Simulation summary

When TaN (ε, hexagonal, P-62m) is measured, the heat capacity is 41 J/(mol K). Calculations on TaN (Pm) with r2SCAN, harmonic, at constant volume yield a harmonic heat capacity C<sub>V</sub> at 298 K (r2SCAN) of 36.4 J/(mol K).
Calculations on RuCo<sub>4</sub>Cu<sub>3</sub> (Pmmm) with PBEsol+DMFT yield a γ<sub>el</sub> of 80.72 mJ/(mol K²).
With r2SCAN+U, we obtain for Li<sub>2</sub>MnSiO<sub>4</sub> (Pmn2<sub>1</sub>) a C<sub>V</sub> at 50 K of 12.8 J/(mol K), a C<sub>V</sub> at 100 K of 42.4 J/(mol K), a C<sub>V</sub> at 200 K of 100.8 J/(mol K), a C<sub>V</sub> at 298 K of 136.0 J/(mol K), a C<sub>V</sub> at 600 K of 178.4 J/(mol K) and a C<sub>V</sub> at 1000 K of 191.2 J/(mol K).
With PBEsol+DMFT, we obtain for AuPd (I41/amd) (on the lattice of AuCu) a γ<sub>el</sub> of 2.076 mJ/(mol K²).
With PBEsol+DMFT, we obtain for RuAlCo (Pmm2) (remark: not the ground state) a γ<sub>el</sub> of 17.313 mJ/(mol K²).
Calculations on the (010) surface of FeCr2S4 (C2/m) (4.7 Å film) with PBEsol+DMFT yield a γ<sub>el</sub> of 51.303 mJ/(mol K²).
With DFT (PBEsol), we obtain for CaPd<sub>5</sub> (P6/mmm) a lowest optical phonon frequency at Γ (imaginary shown as negative) of 53.30 cm^-1, a directionally averaged linear coefficient of thermal expansion (CTE) at room temperature of 10.03 ppm/K, a thermodynamic Grüneisen parameter γ<sub>th</sub> at room temperature of 1.772, a C<sub>p</sub>(300 K) of 148.92 J/(mol K) and a 298.15 K entropy of 230.34 J/(mol K).
Calculations on a-Ti<sub>0.63</sub>W<sub>0.23</sub>B<sub>0.14</sub> with r2SCAN meta-GGA (remark: a learned potential made the glass; some cells are partly ordered) yield a DOS at E<sub>F</sub> of 0.91 per eV per atom and a bare electronic specific heat coefficient of 2.5 ×10⁻⁴ k_B/K per atom.
With r2SCAN meta-GGA, we obtain for Sc<sub>4</sub>Ag<sub>2</sub>ZnGa (R-3m) an E<sub>hull</sub> of 18 meV/atom, a cohesive energy (E<sub>coh</sub>) of 3.68 eV per atom, a density of states at the Fermi energy of 0.64 per eV per atom, a band value of the electronic specific heat coefficient of 12.16 mJ/(mol K²) and a calculated density of 5.69 g/cm³.
Calculations on W2NbCN2 (Imm2) with PBEsol+DMFT yield a γ<sub>el</sub> of 4.416 mJ/(mol K²).
Calculations on LaMn7O12 (Im-3) with r2SCAN meta-GGA yield an E<sub>hull</sub> of 5 meV/atom, a cohesive energy (E<sub>coh</sub>) of 5.35 eV per atom, a density of states at the Fermi energy of 0.15 per eV per atom, a band value of the electronic specific heat coefficient of 7.4 mJ/(mol K²) and a calculated density of 5.73 g/cm³.
With DFT (PBEsol), we obtain for L12 ZrPt<sub>3</sub> a directionally averaged linear coefficient of thermal expansion (CTE) at room temperature of 7.896 ppm/K, a thermodynamic Grüneisen parameter γ<sub>th</sub> at room temperature of 2.377, a C<sub>p</sub>(300 K) of 98.00 J/(mol K) and a 298.15 K entropy of 148.84 J/(mol K).
Calculations on YSn (Cmcm) with r2SCAN meta-GGA yield an E<sub>hull</sub> of 33 meV/atom, a cohesive energy (E<sub>coh</sub>) of 4.51 eV per atom, a density of states at the Fermi energy of 0.48 per eV per atom, a band value of the electronic specific heat coefficient of 2.28 mJ/(mol K²), a calculated density of 6.23 g/cm³ and a SOC-corrected formation energy of -0.822 eV per atom.
With PBEsol+DMFT, we obtain for MoGeP (P4/nmm) a γ<sub>el</sub> of 6.279 mJ/(mol K²).
Calculations on amorphous Co75B20W5 with r2SCAN meta-GGA (remark: a learned potential made the glass) yield a vibrational entropy at 300 K of 3.03 k_B per atom and a zero-point energy per atom of 48.9 meV/atom.
With r2SCAN meta-GGA, we obtain for VCrPt<sub>3</sub> (C2/c) an E<sub>hull</sub> of 60 meV/atom, a cohesive energy (E<sub>coh</sub>) of 5.54 eV per atom, a density of states at the Fermi energy of 0.72 per eV per atom, a band value of the electronic specific heat coefficient of 8.50 mJ/(mol K²), a calculated density of 15.68 g/cm³ and a SOC-corrected formation energy of -0.486 eV per atom.
With r2SCAN meta-GGA, we obtain for KPd<sub>2</sub>F<sub>5</sub> (Pnma) a C<sub>V</sub> at 50 K of 51.2 J/(mol K), a C<sub>V</sub> at 100 K of 101.6 J/(mol K), a C<sub>V</sub> at 200 K of 153.6 J/(mol K), a C<sub>V</sub> at 298 K of 174.4 J/(mol K), a C<sub>V</sub> at 600 K of 192.8 J/(mol K) and a C<sub>V</sub> at 1000 K of 196.8 J/(mol K).
Calculations on WMoNiAl (F-43m) with PBEsol+DMFT yield a γ<sub>el</sub> of 9.428 mJ/(mol K²).
With PBEsol+DMFT, we obtain for ZrCo2Ge3 (I4/mmm) (-3% biaxial strain in the (001) plane) a γ<sub>el</sub> of 9.780 mJ/(mol K²).
With r2SCAN meta-GGA, we obtain for ScRhIn (Pnma) an E<sub>hull</sub> of 71 meV/atom, a cohesive energy (E<sub>coh</sub>) of 4.71 eV per atom, a density of states at the Fermi energy of 0.37 per eV per atom, a band value of the electronic specific heat coefficient of 2.64 mJ/(mol K²) and a calculated density of 7.59 g/cm³.
Calculations on MgTiN<sub>2</sub> (Pnma) with r2SCAN meta-GGA yield a C<sub>V</sub> at 50 K of 4.0 J/(mol K), a C<sub>V</sub> at 100 K of 18.4 J/(mol K), a C<sub>V</sub> at 200 K of 50.4 J/(mol K), a C<sub>V</sub> at 298 K of 70.0 J/(mol K), a C<sub>V</sub> at 600 K of 90.4 J/(mol K) and a C<sub>V</sub> at 1000 K of 96.4 J/(mol K).
Calculations on BaFeTeO<sub>6</sub> (P312) with r2SCAN+U (remark: Force constants that were fitted to randomly displaced supercells do give a clearly imaginary mode, which these waves may have missed) yield a C<sub>V</sub> at 50 K of 34.2 J/(mol K), a C<sub>V</sub> at 100 K of 74.7 J/(mol K), a C<sub>V</sub> at 200 K of 135.0 J/(mol K), a C<sub>V</sub> at 298 K of 170.1 J/(mol K), a C<sub>V</sub> at 600 K of 207.9 J/(mol K) and a C<sub>V</sub> at 1000 K of 217.8 J/(mol K).
With a learned potential, harmonic, at constant volume, without any electrons' part, on a structure that the potential relaxed and DFT didn't, we obtain for FeAl<sub>15</sub>Sn<sub>8</sub>O<sub>32</sub> (P1) a harmonic heat capacity at 298 K by a learned potential of 980 J/(mol K).
With r2SCAN+rVV10, we obtain for La6Si2AsI3 (C2/m) an E<sub>hull</sub> of 0.0 meV/atom, a cohesive energy (E<sub>coh</sub>) of 4.89 eV per atom, a density of states at the Fermi energy of 0.47 per eV per atom, a band value of the electronic specific heat coefficient of 13.4 mJ/(mol K²), a calculated density of 5.71 g/cm³ and a SOC-corrected formation energy of -1.347 eV per atom.